Calculations on Al2B6Zn (P6/mmm) with r2SCAN meta-GGA yield a unit cell volume of 77.59 Å³ and a number of atoms in the cell of 9.
Calculations on SrCaSc2Sb2O2 (Pmm2) with rVV10 yield a cell volume V of 198.0 Å³, a number of atoms in the cell of 8 and a volume per atom of 24.75 Å³.
With DFT (PBEsol), we obtain for PbSn2Te3 (P-3m1) a conventional cell volume of 191.3 Å³, a number of atoms in the cell of 6 and a volume per atom of 31.88 Å³.
Calculations on AgAlHg2S2Se2 (Cm) with MS0 yield a unit cell volume (Z = 2) of 405.8 Å³.
With DFT-LDA, we obtain for Cd4S5Zn (I-4m2) a volume of the unit cell of 459.9 Å³, a number of formula units Z of 2 and a volume per atom of 23.00 Å³.
Calculations on Br4Zr (P2/c) with r2SCAN+rVV10 yield a unit cell volume (10 atoms) of 321.2 Å³.
Calculations on In3Ga3Sb2As4 (P3m1) with DFT-LDA yield a cell volume (Z = 1) of 319.7 Å³ and a volume per atom of 26.64 Å³.
Calculations on Cu2TaTi (P-6m2) with DFT (PBEsol) yield a unit-cell volume of 57.92 Å³, a number of atoms in the cell of 4 and a volume per atom of 14.48 Å³.
With PET-OMAD-S (machine-learned potential), we obtain for AsNb (I41md) a unit cell volume (8 atoms) of 137.7 Å³ and a volume per atom of 17.21 Å³.
Calculations on BiTaO4 (Pnna) with r2SCAN meta-GGA yield a unit cell volume (Z = 4) of 332.9 Å³.
With DFT-LDA, we obtain for zinc-blende AlP (F-43m) a unit cell volume of 160.0 Å³ and a number of formula units Z of 4.
Calculations on As4Co3IrTi4 (P-43m) with PET-OMat-S (machine-learned potential) yield a conventional cell volume of 185.4 Å³, a number of formula units Z of 1 and a volume per atom of 15.45 Å³.
With r2SCAN+U, we obtain for F3Mn (I4/mcm) a unit cell volume (Z = 4) of 223.2 Å³.
Calculations on K3LaBi2Te6 (C2/m) with r2SCAN+rVV10 yield a unit cell volume of 890.6 Å³ and a number of formula units Z of 2.
Calculations on Pb2S6TiV (Pmm2) with PET-OMat-S (machine-learned potential) (remark: doubtful: it relaxed to a cell whose proportions differ from the given one's by over 8%) yield a volume of the conventional unit cell of 246.3 Å³, a number of formula units Z of 1 and a volume per atom of 24.63 Å³.
With r2SCAN meta-GGA, we obtain for Ag2HgSSe3Si (Cm) a unit cell volume (16 atoms) of 397.3 Å³.
Calculations on 3R-S2W with MACE-MPA-0+D3(BJ) (machine-learned potential) yield a conventional cell volume (hexagonal axes, 9 atoms) of 159.1 Å³.
With MACE-MPA-0 (machine-learned potential), we obtain for TiW2 (Cmmm) a conventional cell volume of 192.8 Å³ and a number of formula units Z of 4.
With r2SCANh, we obtain for SrAlGeH (P3m1) a volume of the unit cell of 234.6 Å³ and a number of atoms in the cell of 12.
Calculations on CMn2Si2Zr2 (I4/mmm) with r2SCAN meta-GGA (remark: doubtful) yield a volume of the conventional unit cell of 209.3 Å³ and a number of atoms in the cell of 14.
With r2SCAN meta-GGA, we obtain for Nb2ScTa6 (P-3m1) a unit cell volume (Z = 1) of 167.2 Å³.
With r2SCAN meta-GGA, we obtain for Ta2W2VC5 (I4/mmm) a cell volume of 209.0 Å³ and a number of atoms in the cell of 20.
With revTPSS, we obtain for MgHfN2 (R-3m) a cell volume (hexagonal axes, 12 atoms) of 134.3 Å³ and a volume per atom of 11.19 Å³.
With DFT (PBE), we obtain for Fe9PdPt2 (P4/mmm) a unit cell volume (12 atoms) of 155.8 Å³ and a volume per atom of 12.98 Å³.
Calculations on Se4SnW (P2/m) with rev-vdW-DF2 yield a cell volume V of 143.8 Å³ and a number of formula units Z of 1.
With PET-OMat (a learned potential that was trained on PBE), at its own relaxed structure and not DFT's, we obtain for alpha-BeH2 (Ibam) a volume of the unit cell (Z = 12) of 279.4 Å³ and a volume per atom of 7.760 Å³.
With r2SCAN+rVV10, we obtain for Ir4Ni (R-3m) a cell volume V (hexagonal axes, Z = 3) of 201.8 Å³.
Calculations on CHf2In2 (R-3m) with PET-MAD-S 1.6 (machine-learned potential) yield a unit-cell volume (hexagonal axes, 15 atoms) of 289.2 Å³.
With r2SCAN meta-GGA, we obtain for GeNbSc (P4/nmm) a volume of the unit cell (6 atoms) of 114.1 Å³.
Calculations on AsSbSiZn (R3m) with PET-MAD-S 1.6 (machine-learned potential) yield a volume of the unit cell (hexagonal axes, 12 atoms) of 296.2 Å³.
With BEEF-vdW, we obtain for MgSc2O (R-3m) a unit cell volume (hexagonal axes, Z = 3) of 209.6 Å³ and a volume per atom of 17.47 Å³.
With DFT (PBEsol), we obtain for Co3NiPdPt (R3m) a unit cell volume (hexagonal axes, Z = 3) of 216.3 Å³.